Computed values

r²SCAN run on Sr4Mg3Ga (P4/mmm) finished: mean Bader charge (Sr) = 1.17 e, mean Bader charge (Mg) = -1.03 e, mean Bader charge (Ga) = -1.58 e
r2SCAN+rVV10 run on AsK2Tl (P2_1/m, No. 11) finished: mean Bader charge (K) = 0.74 e, mean Bader charge (Tl) = -0.19 e, mean Bader charge (As) = -1.29 e
r²SCAN run on Ti4CoNiAs2 (Pm) finished: mean Bader charge (Ti) = 1.37 e, mean Bader charge (Co) = -1.31 e, mean Bader charge (Ni) = -1.28 e, mean Bader charge (As) = -1.45 e
r²SCAN run on Ru2ScTi (P4/mmm, No. 123) finished: mean Bader charge (Sc) = 1.48 e, mean Bader charge (Ti) = 1.39 e, mean Bader charge (Ru) = -1.44 e